First-principles data

| crystal | space group | functional | result |
|---|---|---|---|
| monoclinic Sr₂GeO₃ | P2₁/c, #14 | DFT-r2SCAN | net magnetization 0.0 μ_B/atom |
| cubic Nb₂CrFe | Fm3̄m, #225 | DFT-r2SCAN | maximum local spin magnetic moment μ_spin within a sphere 1.37 μB |